DFT results

compound & symmetry & functional & result \\
\hline
MoPd6Cu & P4/mmm & r2SCAN & cell volume V (8 atoms) 116.1 Å³ \\
HfIr$_{2}$Zn & No. 225 & r2SCAN & unit-cell volume 246.4 Å³; number of atoms in the cell 16 \\
BaO$_{8}$Te$_{3}$ & No. 15 & HSE06 & volume of the unit cell (Z = 4) 774.2 Å³ \\
Cl$_{2}$Cs$_{4}$I$_{3}$Tl & No. 1 & r2SCAN & cell volume V (Z = 1) 504.2 Å³; volume per atom 50.42 Å³ \\
C$_{4}$Hf$_{2}$TaW & No. 12 & PET-OMat-S (machine-learned potential) & cell volume V 185.2 Å³; number of atoms in the cell 16; volume per atom 11.57 Å³ \\
LaPd2Zn5 & Immm & r2SCAN & cell volume (Z = 2) 286.1 Å³ \\
Cu$_{3}$SiSr & No. 129 & HSE06 & unit-cell volume 181.7 Å³; number of atoms in the cell 10; volume per atom 18.17 Å³ \\
AsGaO$_{3}$ & No. 62 & r²SCAN+rVV10 & volume of the unit cell 210.0 Å³; number of atoms in the cell 20 \\
Al$_{3}$Cu$_{26}$PtSc$_{6}$ & No. 115 & r2SCAN & volume of the unit cell (Z = 1) 484.2 Å³; volume per atom 13.45 Å³ \\
rock-salt HfC & Fm-3m & RPBE & volume of the conventional unit cell 102.0 Å³; number of atoms in the cell 8 \\
Hg$_{2}$LaZn & No. 225 & LDA & volume of the conventional unit cell (Z = 4) 362.1 Å³; volume per atom 22.63 Å³ \\
Li$_{4}$S$_{5}$SeSi$_{2}$ & No. 8 & LDA & unit cell volume (24 atoms) 460.9 Å³ \\
O$_{8}$Sr$_{2}$Ti$_{3}$ & No. 12 & r²SCAN+U & unit cell volume (Z = 2) 347.4 Å³ \\
As$_{2}$CaMg$_{2}$ & No. 164 & PBEsol & unit cell volume 114.7 Å³; number of formula units Z 1; volume per atom 22.95 Å³ \\
Cs2RhF5 & P4/mmm & r2SCAN & conventional cell volume (8 atoms) 174.9 Å³ \\
Ge3Ir2Te3 & R-3 & r²SCAN+rVV10 & cell volume (hexagonal axes) 2170 Å³; number of atoms in the cell 96 \\
NaO & No. 136 & r2SCAN & unit cell volume (8 atoms) 114.7 Å³; volume per atom 14.34 Å³ \\
Ni$_{2}$Sc$_{2}$Se$_{7}$ & No. 227 & PET-OMAD-S (machine-learned potential) & unit cell volume 1746 Å³; number of formula units Z 8; volume per atom 19.84 Å³ \\
CaRu$_{2}$Si$_{2}$Sr & No. 99 & HSEsol & unit cell volume (6 atoms) 126.5 Å³ \\
O$_{2}$SbTi & No. 20 & r²SCAN+U+rVV10 & unit cell volume 2533 Å³; number of formula units Z 40 \\
C$_{6}$Sr & No. 221 & PBEsol & unit cell volume (Z = 1) 63.43 Å³ \\
AgLi$_{7}$O$_{4}$ & No. 166 & MACE-MPA-0 (machine-learned potential) & cell volume V (hexagonal axes) 485.8 Å³; number of formula units Z 3; volume per atom 13.49 Å³ \\
AsIn$_{2}$Sb & No. 115 & PBEsol & conventional cell volume 125.5 Å³; number of atoms in the cell 4 \\
Pb3GeSn2 & Imm2 & r2SCAN & volume of the conventional unit cell (Z = 2) 435.8 Å³ \\
C & No. 227 & r²SCAN+rVV10 & unit cell volume (8 atoms) 45.04 Å³; volume per atom 5.630 Å³ \\
Ba2In7Ge & P-4m2 & r2SCAN & cell volume 296.4 Å³; number of formula units Z 1 \\
Hf$_{2}$S$_{6}$Sn & No. 12 & HSE06+D3(BJ) & unit cell volume 387.9 Å³; number of atoms in the cell 18; volume per atom 21.55 Å³ \\
S$_{4}$SeZn$_{5}$ & No. 82 & r²SCAN+rVV10 & unit cell volume (20 atoms) 398.4 Å³; volume per atom 19.92 Å³ \\
Fe$_{5}$P$_{4}$Ti$_{3}$ & No. 6 & PBE & unit cell volume 142.1 Å³; number of formula units Z 1 \\
BaCu$_{2}$Sr & No. 123 & LDA & unit cell volume 98.99 Å³; number of formula units Z 1; volume per atom 24.75 Å³ \\
hexagonal CW & - & PBEsol & conventional cell volume 20.57 Å³; number of formula units Z 1; volume per atom 10.29 Å³ \\
In$_{2}$Te$_{5}$ & No. 12 & HSE06+D3(BJ) & unit cell volume (14 atoms) 444.6 Å³ \\